{"compound": "Ca4NiO6", "space_group": "R-3c", "method": "r2SCAN", "volume of the unit cell (hexagonal axes, Z = 6) [Å³]": 799.6}
{"compound": "Li3GdAs2", "space_group": "P-3m1", "method": "PET-OMat-S (machine-learned potential)", "cell volume V [Å³]": 107.3, "number of atoms in the cell": 6}
{"compound": "wurtzite MgSe", "method": "LDA", "unit cell volume [Å³]": 101.6, "number of atoms in the cell": 4}
{"compound": "AuLiCl2", "space_group": "P3m1", "method": "PBE", "volume of the conventional unit cell (Z = 1) [Å³]": 94.37, "volume per atom [Å³]": 23.59}
{"compound": "MoSnS3Se", "space_group": "P3m1", "method": "r2SCAN+D3(BJ)", "cell volume (6 atoms) [Å³]": 124.2, "volume per atom [Å³]": 20.69}
{"compound": "Co2Ni3", "space_group": "Cmmm", "method": "PBEsol", "cell volume V [Å³]": 105.7, "number of atoms in the cell": 10}
{"compound": "RhYLiSb", "space_group": "F-43m", "method": "r2SCAN", "unit-cell volume [Å³]": 290.4, "number of formula units Z": 4}
{"compound": "Cr3Si4", "space_group": "I4/mmm", "method": "r2SCAN", "unit cell volume (14 atoms) [Å³]": 162.3, "volume per atom [Å³]": 11.59}
{"compound": "PdGeS4", "space_group": "P2/m", "method": "r2SCAN+D3(BJ)", "conventional cell volume [Å³]": 114.0, "number of atoms in the cell": 6}
{"compound": "Rb5PH2", "space_group": "P4/mmm", "method": "PBE+D3", "volume of the conventional unit cell (8 atoms) [Å³]": 307.8}
{"compound": "Mo4W", "space_group": "C2/m", "method": "r2SCAN+SOC", "unit-cell volume (10 atoms) [Å³]": 157.0}
{"compound": "MgIrPtGa", "space_group": "F-43m", "method": "r2SCAN", "unit cell volume (16 atoms) [Å³]": 230.6}
{"compound": "LiZrHf2N", "space_group": "P4/mmm", "method": "r2SCAN+SOC", "unit-cell volume [Å³]": 87.17, "number of formula units Z": 1, "volume per atom [Å³]": 17.43}
{"compound": "Ba3Sb2O6", "space_group": "P-1", "method": "r2SCAN", "unit cell volume (Z = 3) [Å³]": 671.9}
{"compound": "Pt2FeB", "space_group": "Pnma", "method": "PET-OMat-S (machine-learned potential)", "volume of the unit cell [Å³]": 200.3, "number of atoms in the cell": 16, "volume per atom [Å³]": 12.52}
{"compound": "kotulskite (PdTe)", "method": "HSE06", "unit cell volume [Å³]": 85.57, "number of formula units Z": 2}
{"compound": "wurtzite InP", "space_group": "P6_3mc", "method": "PBEsol", "unit cell volume [Å³]": 101.7, "number of atoms in the cell": 4}
{"compound": "Gd2O3", "space_group": "P63/mmc", "method": "MACE-MPA-0+D3(BJ) (machine-learned potential)", "volume of the unit cell (Z = 2) [Å³]": 159.0, "volume per atom [Å³]": 15.90}
{"compound": "Zn7Se6Te", "space_group": "R3m", "method": "Stillinger-Weber (force field)", "volume of the conventional unit cell (hexagonal axes) [Å³]": 995.4, "number of atoms in the cell": 42}
{"compound": "SnAg4La5", "space_group": "P4/mmm", "method": "PBEsol", "volume of the unit cell [Å³]": 268.8, "number of formula units Z": 1}
{"compound": "ZnMg4Te5", "space_group": "R-3m", "method": "r2SCAN+D4", "conventional cell volume (hexagonal axes, 30 atoms) [Å³]": 762.0}
{"compound": "Ba2SbBSe5", "space_group": "C2/m", "method": "r2SCAN+rVV10", "unit cell volume [Å³]": 1116, "number of formula units Z": 4}
{"compound": "Ga2Zn2Co4Mn7V", "space_group": "P-42m", "method": "r2SCAN", "volume of the conventional unit cell (Z = 1) [Å³]": 203.4}
{"compound": "BeNaP", "space_group": "P4/nmm", "method": "HSE06", "unit cell volume [Å³]": 94.08, "number of atoms in the cell": 6}
{"compound": "AgTlCsCl4", "space_group": "Cmcm", "method": "r2SCAN+rVV10", "volume of the conventional unit cell [Å³]": 827.4, "number of formula units Z": 4}
{"compound": "YInF6", "space_group": "Amm2", "method": "r2SCAN", "cell volume (16 atoms) [Å³]": 182.1, "volume per atom [Å³]": 11.38}
{"compound": "AgBO2", "space_group": "C2/c", "method": "vdW-DF3-opt2", "unit cell volume [Å³]": 195.9, "number of formula units Z": 4, "volume per atom [Å³]": 12.24}
{"compound": "Bi2CdMgNaCs", "space_group": "Pmm2", "method": "PBEsol", "unit-cell volume (6 atoms) [Å³]": 210.6}
{"compound": "Sn2TlMg2As5", "space_group": "C222", "method": "r2SCAN+rVV10", "volume of the conventional unit cell (40 atoms) [Å³]": 1114}
{"compound": "Gd3GaO6", "space_group": "Cmc21", "method": "r2SCAN", "unit-cell volume [Å³]": 554.4, "number of atoms in the cell": 40, "volume per atom [Å³]": 13.86}
{"compound": "Mo4S5SeTe2", "space_group": "Cm", "method": "r2SCAN+D3(BJ)", "unit cell volume [Å³]": 485.7, "number of atoms in the cell": 24}
{"compound": "Ru4SrBaP4", "space_group": "Cmmm", "method": "r2SCAN+SOC", "unit cell volume (20 atoms) [Å³]": 385.1}